Task: estimate the PET-OMat-S (machine-learned potential) result for Sr2Fe2CP2 [C2/m, no. 12].
Answer: bulk elastic modulus 76 GPa

Task: estimate the r2SCAN meta-GGA result for Fe2AuO [Ima2].
Answer: resistivity × MFP, worst axis 42.9 ×10⁻¹⁶ Ω m² and degree of spin polarization of the current 17 %

Q: What does PBEsol+DMFT give for BaLaFeSnO6 [Pc, no. 7] (on the lattice of SrLaFeSnO6)?
A: The largest local d moment surviving at long times in the paramagnet is 4.680 μ_B and the maximum short-time (τ = 0) d-shell moment is 4.710 μ_B.

Q: What does HSE06 hybrid DFT give for CsLiTeBr4Cl2 [C2, no. 5] (at 4 GPa)?
A: The lattice parameter a is 6.366 Å, the cell parameter along the b axis is 12.12 Å, the cell parameter along the c axis is 7.055 Å, the calculated density is 4.034 g/cc, the average nearest-neighbor distance ⟨d_NN⟩ is 2.598 Å and the shortest Cs–neighbor distance in the first coordination shell is 3.139 Å.

Q: What does r2SCAN meta-GGA give for the Sc-Au-Zn compound ScAu6Zn5 [Cmmm, no. 65]?
A: The 450 nm reflectance is 72 %, the 550 nm reflectance is 74 %, the 633 nm reflectance is 74 % and the 650 nm reflectance is 74 %.

Q: What does HSE06 hybrid DFT give for Th3Sb4 [I-43d]?
A: The high-frequency relative permittivity is 26.0, the refr. index is 5.10, the refractive index anisotropy (Δn) is 0.000, the below-gap reflectance is 0.452 and the electronic polarizability is 44.6 Å³ per formula unit.

Task: estimate the r2SCAN with HSE06 band edges result for In-site Mg in indium gallium phosphide In3GaP4 [P-43m, no. 215] (in the growth that favours it most).
Answer: formation energy (E_F = E_g/2) 0.47 eV

Task: estimate the r2SCAN meta-GGA result for the lanthanum iridium phosphide LaIr2P2 [P4/nmm, no. 129].
Answer: free-carrier plasma energy without interband screening 3.41 eV, minimum unscreened plasma energy over polarizations 2.37 eV, lowest plasmon energy 18.24 eV, solar absorptance α_s (opaque) 52 %, luminous transmittance of a 10 nm thick film 28 % and bandwidth of hyperbolic dispersion 0.00 eV

Q: What does r2SCAN+U+rVV10 give for Tl3MnBr6 [P-1]?
A: The E_form is -0.94 eV atom⁻¹.

Q: What does HSE06 hybrid DFT give for Na2TeBr4I2 [C2/m]?
A: The calculated direct gap E_g,dir is 2.681 eV.

Q: What does SevenNet-l3i5 (machine-learned potential) give for SrOs2O6 [P-31m]?
A: The lowest Γ-point phonon frequency excluding acoustic modes (imaginary reported as negative) is 98.99 1/cm.

Q: What does r2SCAN+rVV10 with HSE06 band edges give for I4/mmm TiAl3(101) on Pnma P2O5(100) (remark: this method failed a lab check: a barrier's change between two metals on one substrate)?
A: The barrier height Φ_Bn is 0.52 eV and the barrier height Φ_Bp is 7.09 eV.